Simulation summary

Q: What does r2SCAN give for zinc-blende boron monophosphide?
A: The ⟨V_Bader⟩(B) is 6.5 Å^3 and the ⟨V_Bader⟩(P) is 16.9 Å^3.

Task: estimate the r2SCAN+U result for Ca2CoTeO6 in P21/c.
Answer: ⟨V_Bader⟩(Ca) 11.4 Å^3, ⟨V_Bader⟩(Co) 9.1 Å^3, ⟨V_Bader⟩(Te) 8.3 Å^3 and ⟨V_Bader⟩(O) 13.0 Å^3

Task: estimate the r2SCAN+rVV10 result for In2CaBa2P4 in No. 12.
Answer: ⟨V_Bader⟩(Ba) 27.9 Å^3, ⟨V_Bader⟩(Ca) 13.9 Å^3, ⟨V_Bader⟩(In) 20.2 Å^3 and ⟨V_Bader⟩(P) 32.7 Å^3

Task: estimate the r2SCAN result for CoPtP in F-43m.
Answer: ⟨V_Bader⟩(Co) 10.4 Å^3, ⟨V_Bader⟩(Pt) 18.1 Å^3 and ⟨V_Bader⟩(P) 11.9 Å^3

Q: What does r2SCAN give for Pb3Lu5 in No. 193?
A: The ⟨V_Bader⟩(Lu) is 19.7 Å^3 and the ⟨V_Bader⟩(Pb) is 39.2 Å^3.

Task: estimate the r2SCAN result for VNbBaO6 in No. 143.
Answer: ⟨V_Bader⟩(Ba) 25.3 Å^3, ⟨V_Bader⟩(Nb) 9.4 Å^3, ⟨V_Bader⟩(V) 6.4 Å^3 and ⟨V_Bader⟩(O) 15.4 Å^3

Q: What does r2SCAN give for RaPbTeO6 in P312?
A: The ⟨V_Bader⟩(Ra) is 30.7 Å^3, the ⟨V_Bader⟩(Pb) is 14.4 Å^3, the ⟨V_Bader⟩(Te) is 8.8 Å^3 and the ⟨V_Bader⟩(O) is 16.7 Å^3.

Q: What does r2SCAN give for CoNi2Cu2 in P-3m1?
A: The ⟨V_Bader⟩(Co) is 10.5 Å^3, the ⟨V_Bader⟩(Ni) is 11.0 Å^3 and the ⟨V_Bader⟩(Cu) is 11.1 Å^3.